DFT results

Calculations on holes in hexagonal PrAgPb (space group P6_3mc) with r2SCAN+SOC (remark: The undoped crystal's own electrons and holes change the coefficient by 10 μV/K or more up to 10²⁰ per cm³ at 300 K, up to 10²⁰ at 600 K and up to 10²⁰ at 900 K, and the second set's often at heavier doping and lower temperature too. Those values, of which some even have their sign reversed, hang on the overlap, and on giving electrons and holes the same relaxation time. r2SCAN can close a real gap. In the DFT code and without spin-orbit coupling, HSE06 gives these bands no gap) yield a Seebeck coefficient (1e+18 cm⁻³ doping, 900 K) of -33 μV/K, a Seebeck coefficient (1e+19 cm⁻³ doping, 900 K) of -33 μV/K, a Seebeck coefficient (1e+20 cm⁻³ doping, 900 K) of -26 μV/K and a Seebeck coefficient (1e+21 cm⁻³ doping, 900 K) of 40 μV/K.

With HSE06+SOC, we obtain for electrons in cubic Zn3N2 (space group Ia-3) a Seebeck coefficient (1e+18 cm⁻³ doping, 900 K) of -346 μV/K and a Seebeck coefficient (1e+19 cm⁻³ doping, 900 K) of -171 μV/K.

Calculations on electrons in rock-salt ScAs with r2SCAN+SOC (remark: The undoped crystal's own electrons and holes change the coefficient by 10 μV/K or more up to 10²¹ per cm³ at 300 K, up to 10²¹ at 600 K and up to 10²¹ at 900 K, and the second set's often at heavier doping and lower temperature too. Those values hang on the overlap, and on giving electrons and holes the same relaxation time. r2SCAN can close a real gap. HSE06 gives these bands no gap) yield a Seebeck coefficient (1e+18 cm⁻³ doping, 900 K) of -14 μV/K, a Seebeck coefficient (1e+19 cm⁻³ doping, 900 K) of -14 μV/K, a Seebeck coefficient (1e+20 cm⁻³ doping, 900 K) of -15 μV/K and a Seebeck coefficient (1e+21 cm⁻³ doping, 900 K) of -22 μV/K.

With r2SCAN+SOC, we obtain for electrons in fresnoite (Ba2TiSi2O8) a Seebeck coefficient (1e+18 cm⁻³ doping, 900 K) of -761 μV/K, a Seebeck coefficient (1e+19 cm⁻³ doping, 900 K) of -562 μV/K, a Seebeck coefficient (1e+20 cm⁻³ doping, 900 K) of -363 μV/K and a Seebeck coefficient (1e+21 cm⁻³ doping, 900 K) of -159 μV/K.

Calculations on holes in trigonal Sr3Te2S (space group P-3m1) with HSE06+SOC yield a Seebeck coefficient (1e+18 cm⁻³ doping, 900 K) of 570 μV/K, a Seebeck coefficient (1e+19 cm⁻³ doping, 900 K) of 374 μV/K, a Seebeck coefficient (1e+20 cm⁻³ doping, 900 K) of 194 μV/K and a Seebeck coefficient (1e+21 cm⁻³ doping, 900 K) of 78 μV/K.

Calculations on electrons in rhombohedral Ca3Ta4O12F2 (space group R-3m) with HSE06+SOC yield a Seebeck coefficient (1e+18 cm⁻³ doping, 900 K) of -732 μV/K, a Seebeck coefficient (1e+19 cm⁻³ doping, 900 K) of -534 μV/K, a Seebeck coefficient (1e+20 cm⁻³ doping, 900 K) of -338 μV/K and a Seebeck coefficient (1e+21 cm⁻³ doping, 900 K) of -157 μV/K.

With HSE06+SOC, we obtain for electrons in monoclinic CuScSeS (space group C2/m) a Seebeck coefficient (1e+18 cm⁻³ doping, 900 K) of -733 μV/K, a Seebeck coefficient (1e+19 cm⁻³ doping, 900 K) of -535 μV/K, a Seebeck coefficient (1e+20 cm⁻³ doping, 900 K) of -338 μV/K and a Seebeck coefficient (1e+21 cm⁻³ doping, 900 K) of -159 μV/K.

Calculations on electrons in tetragonal CdP2 (space group I4_122) with r2SCAN+SOC (remark: The undoped crystal's own electrons and holes change the coefficient by 10 μV/K or more up to 10¹⁸ per cm³ at 900 K, and the second set's often at heavier doping and lower temperature too. Those values hang on the gap, and on giving electrons and holes the same relaxation time. r2SCAN usually makes a gap too narrow. HSE06 gives these bands a gap of 1.36 eV) yield a Seebeck coefficient (1e+18 cm⁻³ doping, 900 K) of -536 μV/K, a Seebeck coefficient (1e+19 cm⁻³ doping, 900 K) of -356 μV/K and a Seebeck coefficient (1e+20 cm⁻³ doping, 900 K) of -176 μV/K.

With HSE06+SOC, we obtain for holes in BiTeSe (space group C2/m) a Seebeck coefficient (1e+18 cm⁻³ doping, 900 K) of 6 μV/K, a Seebeck coefficient (1e+19 cm⁻³ doping, 900 K) of 41 μV/K, a Seebeck coefficient (1e+20 cm⁻³ doping, 900 K) of 203 μV/K and a Seebeck coefficient (1e+21 cm⁻³ doping, 900 K) of 121 μV/K.

With HSE06+SOC, we obtain for electrons in monoclinic Hf3N4 (space group C2/m) a Seebeck coefficient (1e+18 cm⁻³ doping, 900 K) of -630 μV/K, a Seebeck coefficient (1e+19 cm⁻³ doping, 900 K) of -432 μV/K, a Seebeck coefficient (1e+20 cm⁻³ doping, 900 K) of -238 μV/K and a Seebeck coefficient (1e+21 cm⁻³ doping, 900 K) of -76 μV/K.

With HSE06+SOC, we obtain for electrons in hexagonal KSnSb (space group P6_3mc) a Seebeck coefficient (1e+18 cm⁻³ doping, 900 K) of -316 μV/K, a Seebeck coefficient (1e+19 cm⁻³ doping, 900 K) of -430 μV/K, a Seebeck coefficient (1e+20 cm⁻³ doping, 900 K) of -250 μV/K and a Seebeck coefficient (1e+21 cm⁻³ doping, 900 K) of -95 μV/K.

Calculations on electrons in orthorhombic BiInSe3 (space group Cmc2_1) with r2SCAN+SOC (remark: The undoped crystal's own electrons and holes change the coefficient by 10 μV/K or more up to 10¹⁸ per cm³ at 900 K, and the second set's often at heavier doping and lower temperature too. Those values hang on the gap, and on giving electrons and holes the same relaxation time. r2SCAN usually makes a gap too narrow. HSE06 gives these bands a gap of 1.15 eV) yield a Seebeck coefficient (1e+18 cm⁻³ doping, 900 K) of -548 μV/K, a Seebeck coefficient (1e+19 cm⁻³ doping, 900 K) of -395 μV/K, a Seebeck coefficient (1e+20 cm⁻³ doping, 900 K) of -230 μV/K and a Seebeck coefficient (1e+21 cm⁻³ doping, 900 K) of -115 μV/K.